Formula	Symmetry	Theory	Remark	Bulk modulus B_0 [GPa]
Nb1 Sc1 Ti2	P4/mmm	r2SCAN	-	90
Ni1 Pd1 Zn10	C2/m	PET-OMat-S (machine-learned potential)	-	96
C1 N1 V4	C2/m	r2SCAN	-	246
Na4GeSe4·14H2O	C2	r2SCAN+rVV10	-	23
Ge1 Ir1 Nb1	Pnma	r2SCAN	-	242
Hf2 Mn3 Ta1	P6_3/mmc	r2SCAN	-	108
In3 Ni1 Rh2 Y3	P-62m	r2SCAN	-	102
Ga1 Hf2 Ni4 Zn1	P-3m1	r2SCAN	-	170
F6 K2 Mo1 Na1	Fm-3m	r2SCAN+U	-	48
MgWO4·H2O	P21/c	r2SCAN	-	40
BaTe3	P-421m	r2SCAN+rVV10	-	29
Mg4La4CdAg3In4	P-43m	PET-OMat-S (machine-learned potential)	-	50
In2 O7 V2	Fd-3m	r2SCAN+U	-	216
B11 Mg6 N2	R-3m	r2SCAN	-	128
La4 P1 S2 Ti1	P2/m	PET-OMat-S (machine-learned potential)	-	61
CaLa2Rh4As3	P-4m2	r2SCAN	-	107
Co1 Sc2 Sn1	P4/mmm	r2SCAN	doubtful: it relaxed to a cell whose proportions differ from the given one's by over 8%	87
BiSc4Te3	I4/mmm	r2SCAN+rVV10	-	69
Bi1 Hf1 Rh1	F-43m	r2SCAN	-	139
As2 O1 S2	P1	SevenNet-0+D3(BJ) (machine-learned potential)	-	20
BaSrO2	P4/mmm	MACE-MPA-0 (machine-learned potential)	-	73
Ta7Pd	Pm-3	r2SCAN	-	212
Be7 Cd2 Te10 Zn1	P-4m2	r2SCAN+rVV10	-	56
Fe2 Mn1 Pd3	P4/mmm	PET-OMat-S (machine-learned potential)	not the ground state	123